## Zr2RuPtBi2 (I-42d)
r²SCAN results
remark: signs depend on the cell's orientation
piezoelectric strain coefficient (d14): 10.8 pC/N
piezoelectric strain coefficient (d36): 15.6 pC/N

## GaInZnSe2S2 (C2, No. 5)
r²SCAN results
remark: signs depend on the cell's orientation
piezoelectric strain coefficient (d14): -1.9 pC/N
piezoelectric strain coefficient (d16): -5.1 pC/N
piezoelectric strain coefficient (d21): -3.4 pC/N
piezoelectric strain coefficient (d22): 0.0 pC/N
piezoelectric strain coefficient (d23): 3.1 pC/N
piezoelectric strain coefficient (d25): -3.4 pC/N

## In2Ag2SiSe6 (Cc, No. 9)
r²SCAN+rVV10 and r²SCAN results
remark: signs depend on the cell's orientation
piezoelectric strain coefficient (d31): -0.8 pC/N
piezoelectric strain coefficient (d32): 5.7 pC/N
piezoelectric strain coefficient (d33): -7.3 pC/N
piezoelectric strain coefficient (d35): -7.3 pC/N

## Mo2Gd5O12 (P1, No. 1)
r²SCAN+U and HSE06 results
remark: signs depend on the cell's orientation
piezoelectric strain coefficient (d21): -0.4 pC/N
piezoelectric strain coefficient (d22): 0.0 pC/N
piezoelectric strain coefficient (d23): 0.1 pC/N
piezoelectric strain coefficient (d24): -0.5 pC/N
piezoelectric strain coefficient (d25): 0.4 pC/N
piezoelectric strain coefficient (d26): -0.6 pC/N

## Be2Pr2GeO7 (P-421m, No. 113)
r²SCAN results
remark: signs depend on the cell's orientation
piezoelectric strain coefficient (d14): 2.6 pC/N
piezoelectric strain coefficient (d36): 2.6 pC/N

## Al3AsSe3 (Cm, No. 8)
r²SCAN+rVV10 and r²SCAN results
remark: signs depend on the cell's orientation
piezoelectric strain coefficient (d31): 0.6 pC/N
piezoelectric strain coefficient (d32): 0.6 pC/N
piezoelectric strain coefficient (d33): -0.2 pC/N
piezoelectric strain coefficient (d35): -2.5 pC/N

## Mg3BaGeN4 (Cm, No. 8)
r²SCAN results
remark: signs depend on the cell's orientation
piezoelectric strain coefficient (d11): -1.0 pC/N
piezoelectric strain coefficient (d12): 0.2 pC/N
piezoelectric strain coefficient (d13): 1.4 pC/N
piezoelectric strain coefficient (d15): -2.9 pC/N
piezoelectric strain coefficient (d24): -4.7 pC/N
piezoelectric strain coefficient (d26): -0.3 pC/N

## YWN3 (Ama2)
r²SCAN results
remark: signs depend on the cell's orientation
piezoelectric strain coefficient (d15): -7.9 pC/N
piezoelectric strain coefficient (d24): 9.1 pC/N
piezoelectric strain coefficient (d31): -3.1 pC/N
piezoelectric strain coefficient (d32): 2.8 pC/N
piezoelectric strain coefficient (d33): -1.4 pC/N

## BaGaF5 (P212121)
r²SCAN results
remark: signs depend on the cell's orientation
piezoelectric strain coefficient (d14): 5.6 pC/N
piezoelectric strain coefficient (d25): -1.4 pC/N
piezoelectric strain coefficient (d36): 2.7 pC/N

## ZnGa2S4 (P-42m)
r²SCAN results
remark: signs depend on the cell's orientation
piezoelectric strain coefficient (d14): 3.0 pC/N
piezoelectric strain coefficient (d36): 2.1 pC/N

## Pt4Ti2HfSb4 (I-42m, No. 121)
r²SCAN results
remark: signs depend on the cell's orientation
piezoelectric strain coefficient (d14): -3.4 pC/N
piezoelectric strain coefficient (d36): -2.2 pC/N

## ZnGeSe2 (P3m1)
r²SCAN+rVV10 and r²SCAN results
remark: signs depend on the cell's orientation
piezoelectric strain coefficient (d15): 16.6 pC/N
piezoelectric strain coefficient (d22): 8.9 pC/N
piezoelectric strain coefficient (d31): -2.1 pC/N
piezoelectric strain coefficient (d33): 17.4 pC/N

## ZnSc2VO6 (P1)
r²SCAN+U and HSE06 results
remark: signs depend on the cell's orientation
piezoelectric strain coefficient (d21): -4.6 pC/N
piezoelectric strain coefficient (d22): 5.8 pC/N
piezoelectric strain coefficient (d23): 1.4 pC/N
piezoelectric strain coefficient (d24): -11.3 pC/N
piezoelectric strain coefficient (d25): 1.9 pC/N
piezoelectric strain coefficient (d26): -1.5 pC/N